Compound & Space group & Functional & Result \\
\hline
CsCl-type IrAl & - & LAK & conventional cell volume 27.04 Å³; number of atoms in the cell 2 \\
Hg5Al2 & C2/c & PET-OMAD-S (machine-learned potential) & unit cell volume 616.5 Å³; number of formula units Z 4 \\
CaZn3Se4 & Amm2 & PBE & unit-cell volume (Z = 2) 442.9 Å³; volume per atom 27.68 Å³ \\
Li7O2Cl3 & I4/mmm & r2SCAN & cell volume 299.1 Å³; number of formula units Z 2 \\
Mg8AlTe6Se3 & P1 & HSEsol & conventional cell volume (36 atoms) 1084 Å³; volume per atom 30.12 Å³ \\
TaNbIr4Al6 & I4/mmm & HSE06 & conventional cell volume 344.8 Å³; number of formula units Z 2; volume per atom 14.37 Å³ \\
Ca7ZrN6 & Ibam & r2SCAN & unit-cell volume (56 atoms) 967.7 Å³ \\
CaRuSi & P4/nmm & r2SCAN+rVV10 & unit-cell volume 118.7 Å³; number of formula units Z 2 \\
La6P2OSe3 & C2/m & r2SCAN+rVV10 & unit cell volume (Z = 2) 624.0 Å³ \\
Hf2Ti4C3P3 & C2/c & r2SCAN & conventional cell volume 648.0 Å³; number of atoms in the cell 48 \\
CuSn4AuBi4 & C2 & PBE & unit cell volume 558.8 Å³; number of formula units Z 2 \\
Lu2Sc2O4(OH)2Se & R-3m & vdW-DF-cx & cell volume (hexagonal axes, 39 atoms) 471.9 Å³ \\
D019 MgCd3 & P63/mmc & r2SCAN & cell volume 167.6 Å³; number of formula units Z 2; volume per atom 20.95 Å³ \\
Fe16Al6GeO32 & P1 & r2SCAN & volume of the unit cell (Z = 1) 567.1 Å³ \\
Rb4Ta5W10N20 & Amm2 & r2SCAN & conventional cell volume 936.8 Å³; number of atoms in the cell 78; volume per atom 12.01 Å³ \\
InGa5Sb3As3 & Pmm2 & r2SCAN & volume of the conventional unit cell (Z = 1) 319.8 Å³ \\